DFT results

According to DFT (r2SCAN), MnPtZn (Imm2) has an energy above hull (E<sub>hull</sub>) of 36 meV/atom, a cohesive energy of 4.01 eV atom⁻¹, a N(E<sub>F</sub>) of 0.35 per eV per atom, a band-structure Sommerfeld coefficient γ<sub>band</sub> of 2.46 mJ/(mol K²), a theoretical density of 12.08 g/cm³ and a formation energy with SOC of -0.529 eV atom⁻¹.
At the DFT (r2SCAN) level, Mg<sub>4</sub>NiCu (P4/mcc) shows an energy above hull (E<sub>hull</sub>) of 11 meV/atom, a cohesive energy of 2.67 eV atom⁻¹, a N(E<sub>F</sub>) of 0.41 per eV per atom, a band-structure Sommerfeld coefficient γ<sub>band</sub> of 5.76 mJ/(mol K²) and a theoretical density of 3.50 g/cm³.
According to DFT (r2SCAN), Ti2AgN (Pmmn) has an energy above hull (E<sub>hull</sub>) of 36 meV/atom, a cohesive energy of 5.31 eV atom⁻¹, a N(E<sub>F</sub>) of 0.31 per eV per atom, a band-structure Sommerfeld coefficient γ<sub>band</sub> of 2.96 mJ/(mol K²) and a theoretical density of 6.73 g/cm³.
According to DFT (r2SCAN), La<sub>2</sub>Fe<sub>2</sub>P<sub>2</sub>N (C2/m) has an energy above hull (E<sub>hull</sub>) of 67 meV/atom, a cohesive energy of 5.22 eV atom⁻¹, a N(E<sub>F</sub>) of 0.46 per eV per atom, a band-structure Sommerfeld coefficient γ<sub>band</sub> of 7.63 mJ/(mol K²) and a theoretical density of 6.31 g/cm³.
At the DFT (r2SCAN) level, Ni<sub>5</sub>Pt<sub>2</sub>Cu<sub>2</sub> (C2/m) shows an energy above hull (E<sub>hull</sub>) of 52 meV/atom, a cohesive energy of 4.76 eV atom⁻¹, a N(E<sub>F</sub>) of 0.95 per eV per atom, a band-structure Sommerfeld coefficient γ<sub>band</sub> of 20.16 mJ/(mol K²), a theoretical density of 12.54 g/cm³ and a formation energy with SOC of -0.045 eV atom⁻¹.
According to DFT (r2SCAN), SrBi(BO<sub>3</sub>)<sub>2</sub> (C2/c) has an energy above hull (E<sub>hull</sub>) of 63 meV/atom, a cohesive energy of 5.67 eV atom⁻¹, a N(E<sub>F</sub>) of 0.28 per eV per atom, a band-structure Sommerfeld coefficient γ<sub>band</sub> of 6.6 mJ/(mol K²), a theoretical density of 5.19 g/cm³ and a formation energy with SOC of -2.262 eV atom⁻¹.
At the DFT (r2SCAN) level, TbCu2Si2 (I4/mmm) shows an energy above hull (E<sub>hull</sub>) of 0.0 meV/atom, a N(E<sub>F</sub>) of 0.23 per eV per atom, a band-structure Sommerfeld coefficient γ<sub>band</sub> of 2.75 mJ/(mol K²) and a theoretical density of 7.29 g/cm³.
According to DFT (r2SCAN), V<sub>3</sub>NiAu (I4mm) has an energy above hull (E<sub>hull</sub>) of 45 meV/atom, a cohesive energy of 4.55 eV atom⁻¹, a N(E<sub>F</sub>) of 0.82 per eV per atom, a band-structure Sommerfeld coefficient γ<sub>band</sub> of 9.60 mJ/(mol K²), a theoretical density of 10 g/cm³ and a formation energy with SOC of -0.142 eV atom⁻¹.
At the DFT (r2SCAN) level, AgAuAl (I4mm) shows an energy above hull (E<sub>hull</sub>) of 78 meV/atom, a cohesive energy of 3.49 eV atom⁻¹, a N(E<sub>F</sub>) of 0.23 per eV per atom, a band-structure Sommerfeld coefficient γ<sub>band</sub> of 1.65 mJ/(mol K²), a theoretical density of 11.2 g/cm³ and a formation energy with SOC of -0.212 eV atom⁻¹.
At the r²SCAN+rVV10 level, TaS<sub>3</sub> (P2<sub>1</sub>/m) shows an energy above hull (E<sub>hull</sub>) of 46 meV/atom, a cohesive energy of 5.31 eV atom⁻¹, a N(E<sub>F</sub>) of 0.23 per eV per atom, a band-structure Sommerfeld coefficient γ<sub>band</sub> of 2.12 mJ/(mol K²), a theoretical density of 6.37 g/cm³ and a formation energy with SOC of -0.914 eV atom⁻¹. As measured, TaS3 (monoclinic, P21/m) has a density of 6.2 g/cm³ (X-ray diffraction).
According to DFT (r2SCAN), Ni2IrZn (Pmm2) has an energy above hull (E<sub>hull</sub>) of 34 meV/atom, a cohesive energy of 4.58 eV atom⁻¹, a N(E<sub>F</sub>) of 0.98 per eV per atom, a band-structure Sommerfeld coefficient γ<sub>band</sub> of 9.28 mJ/(mol K²), a theoretical density of 12.89 g/cm³ and a formation energy with SOC of -0.118 eV atom⁻¹.
According to DFT (r2SCAN), NiCu<sub>4</sub>Zn<sub>5</sub> (P4/mmm) has an energy above hull (E<sub>hull</sub>) of 6 meV/atom, a cohesive energy of 2.89 eV atom⁻¹, a N(E<sub>F</sub>) of 0.31 per eV per atom, a band-structure Sommerfeld coefficient γ<sub>band</sub> of 7.4 mJ/(mol K²) and a theoretical density of 8.66 g/cm³.
According to DFT (r2SCAN), Zr<sub>2</sub>Ir<sub>2</sub>Sn (P4/mbm) has an energy above hull (E<sub>hull</sub>) of 62 meV/atom, a cohesive energy of 6.60 eV atom⁻¹, a N(E<sub>F</sub>) of 0.21 per eV per atom, a band-structure Sommerfeld coefficient γ<sub>band</sub> of 2.45 mJ/(mol K²), a theoretical density of 11.99 g/cm³ and a formation energy with SOC of -0.814 eV atom⁻¹.
At the DFT (r2SCAN) level, Ti<sub>3</sub>Si (I-4) shows an energy above hull (E<sub>hull</sub>) of 23 meV/atom, a cohesive energy of 5.19 eV atom⁻¹, a N(E<sub>F</sub>) of 0.90 per eV per atom, a band-structure Sommerfeld coefficient γ<sub>band</sub> of 8.44 mJ/(mol K²) and a theoretical density of 4.38 g/cm³.
According to DFT (r2SCAN), antiperovskite Mn3IrN (Pm-3m) has an energy above hull (E<sub>hull</sub>) of 2 meV/atom, a cohesive energy of 4.83 eV atom⁻¹, a N(E<sub>F</sub>) of 0.31 per eV per atom, a band-structure Sommerfeld coefficient γ<sub>band</sub> of 3.70 mJ/(mol K²), a theoretical density of 10.15 g/cm³ and a formation energy with SOC of -0.502 eV atom⁻¹.
At the DFT (r2SCAN) level, Sc<sub>5</sub>AgAu<sub>4</sub> (P4/mmm) shows an energy above hull (E<sub>hull</sub>) of 11 meV/atom, a cohesive energy of 4.41 eV atom⁻¹, a N(E<sub>F</sub>) of 0.61 per eV per atom, a band-structure Sommerfeld coefficient γ<sub>band</sub> of 14.3 mJ/(mol K²), a theoretical density of 9.55 g/cm³ and a formation energy with SOC of -0.769 eV atom⁻¹.
At the DFT (r2SCAN) level, WMnPt<sub>14</sub> (P4/mmm) shows an energy above hull (E<sub>hull</sub>) of 22 meV/atom, a cohesive energy of 5.90 eV atom⁻¹, a N(E<sub>F</sub>) of 0.98 per eV per atom, a band-structure Sommerfeld coefficient γ<sub>band</sub> of 36.8 mJ/(mol K²), a theoretical density of 20.28 g/cm³ and a formation energy with SOC of -0.215 eV atom⁻¹.
According to DFT (r2SCAN), W<sub>2</sub>Fe (I4/mcm) has an energy above hull (E<sub>hull</sub>) of 263 meV/atom, a cohesive energy of 6.60 eV atom⁻¹, a N(E<sub>F</sub>) of 0.65 per eV per atom, a band-structure Sommerfeld coefficient γ<sub>band</sub> of 4.56 mJ/(mol K²), a theoretical density of 16.68 g/cm³ and a formation energy with SOC of 0.267 eV atom⁻¹.
At the DFT (r2SCAN) level, Yb2MnH6 (Fm-3m) shows an energy above hull (E<sub>hull</sub>) of 0.0 meV/atom, a cohesive energy of 2.95 eV atom⁻¹, a N(E<sub>F</sub>) of 1.04 per eV per atom, a band-structure Sommerfeld coefficient γ<sub>band</sub> of 21.96 mJ/(mol K²), a theoretical density of 8.30 g/cm³ and a formation energy with SOC of -0.600 eV atom⁻¹.
According to DFT (r2SCAN), Zr<sub>6</sub>IrN<sub>4</sub> (Cmcm) has an energy above hull (E<sub>hull</sub>) of 18 meV/atom, a cohesive energy of 7.12 eV atom⁻¹, a N(E<sub>F</sub>) of 0.37 per eV per atom, a band-structure Sommerfeld coefficient γ<sub>band</sub> of 9.7 mJ/(mol K²), a theoretical density of 8.40 g/cm³ and a formation energy with SOC of -1.624 eV atom⁻¹.
At the DFT (r2SCAN) level, Ca2Ag4Al3 (Cmce) shows an energy above hull (E<sub>hull</sub>) of 38 meV/atom, a cohesive energy of 3.20 eV atom⁻¹, a N(E<sub>F</sub>) of 0.36 per eV per atom, a band-structure Sommerfeld coefficient γ<sub>band</sub> of 7.56 mJ/(mol K²) and a theoretical density of 5.43 g/cm³.
According to DFT (r2SCAN), Hf<sub>3</sub>Co<sub>6</sub>P<sub>5</sub> (Pmmn) has an energy above hull (E<sub>hull</sub>) of 36 meV/atom, a cohesive energy of 5.49 eV atom⁻¹, a N(E<sub>F</sub>) of 0.46 per eV per atom, a band-structure Sommerfeld coefficient γ<sub>band</sub> of 15.3 mJ/(mol K²), a theoretical density of 9.79 g/cm³ and a formation energy with SOC of -0.889 eV atom⁻¹.
According to DFT (r2SCAN), CrNi<sub>6</sub>In (P4/mmm) has an energy above hull (E<sub>hull</sub>) of 48 meV/atom, a cohesive energy of 4.23 eV atom⁻¹, a N(E<sub>F</sub>) of 0.99 per eV per atom, a band-structure Sommerfeld coefficient γ<sub>band</sub> of 18.64 mJ/(mol K²) and a theoretical density of 9.17 g/cm³.
According to DFT (r2SCAN), Ba<sub>3</sub>Pd<sub>3</sub>Zn<sub>8</sub> (Immm) has an energy above hull (E<sub>hull</sub>) of 64 meV/atom, a cohesive energy of 2.53 eV atom⁻¹, a N(E<sub>F</sub>) of 0.47 per eV per atom, a band-structure Sommerfeld coefficient γ<sub>band</sub> of 15.4 mJ/(mol K²) and a theoretical density of 6.74 g/cm³.
At the DFT (r2SCAN) level, Hf<sub>2</sub>TiNi<sub>4</sub>As<sub>4</sub> (Pm) shows an energy above hull (E<sub>hull</sub>) of 24 meV/atom, a cohesive energy of 5.08 eV atom⁻¹, a N(E<sub>F</sub>) of 0.19 per eV per atom, a band-structure Sommerfeld coefficient γ<sub>band</sub> of 4.8 mJ/(mol K²), a theoretical density of 9.21 g/cm³ and a formation energy with SOC of -0.762 eV atom⁻¹.
At the DFT (r2SCAN) level, NaCu2F8 (C2/m) shows an energy above hull (E<sub>hull</sub>) of 121 meV/atom, a cohesive energy of 3.11 eV atom⁻¹, a N(E<sub>F</sub>) of 0.16 per eV per atom, a band-structure Sommerfeld coefficient γ<sub>band</sub> of 4.1 mJ/(mol K²) and a theoretical density of 3.54 g/cm³.
At the DFT (r2SCAN) level, LaZnIn<sub>3</sub> (I4mm) shows an energy above hull (E<sub>hull</sub>) of 30 meV/atom, a cohesive energy of 2.99 eV atom⁻¹, a N(E<sub>F</sub>) of 0.20 per eV per atom, a band-structure Sommerfeld coefficient γ<sub>band</sub> of 2.40 mJ/(mol K²) and a theoretical density of 7.31 g/cm³.
At the DFT (r2SCAN) level, FeCo<sub>3</sub>Si<sub>4</sub> (R3) shows an energy above hull (E<sub>hull</sub>) of 10 meV/atom, a cohesive energy of 5.12 eV atom⁻¹, a N(E<sub>F</sub>) of 0.23 per eV per atom, a band-structure Sommerfeld coefficient γ<sub>band</sub> of 4.32 mJ/(mol K²) and a theoretical density of 6.71 g/cm³.
According to DFT (r2SCAN), Ba2Ga2Ge2P (C2/m) has an energy above hull (E<sub>hull</sub>) of 98 meV/atom, a cohesive energy of 3.62 eV atom⁻¹, a N(E<sub>F</sub>) of 0.21 per eV per atom, a band-structure Sommerfeld coefficient γ<sub>band</sub> of 3.43 mJ/(mol K²) and a theoretical density of 5.48 g/cm³.
At the DFT (r2SCAN) level, Ni7Sb3 (C2/m) shows an energy above hull (E<sub>hull</sub>) of 120 meV/atom, a cohesive energy of 4.05 eV atom⁻¹, a N(E<sub>F</sub>) of 0.64 per eV per atom, a band-structure Sommerfeld coefficient γ<sub>band</sub> of 15.0 mJ/(mol K²), a theoretical density of 9.61 g/cm³ and a formation energy with SOC of -0.029 eV atom⁻¹.
According to DFT (r2SCAN), ScPd<sub>2</sub>In<sub>3</sub> (Pmc2<sub>1</sub>) has an energy above hull (E<sub>hull</sub>) of 59 meV/atom, a cohesive energy of 3.84 eV atom⁻¹, a N(E<sub>F</sub>) of 0.34 per eV per atom, a band-structure Sommerfeld coefficient γ<sub>band</sub> of 4.80 mJ/(mol K²) and a theoretical density of 8.36 g/cm³.
According to r²SCAN+U, Ti<sub>15</sub>NbO<sub>32</sub> (P-4m2) has an energy above hull (E<sub>hull</sub>) of 0.0 meV/atom, a N(E<sub>F</sub>) of 0.10 per eV per atom, a band-structure Sommerfeld coefficient γ<sub>band</sub> of 11.0 mJ/(mol K²) and a theoretical density of 3.96 g/cm³.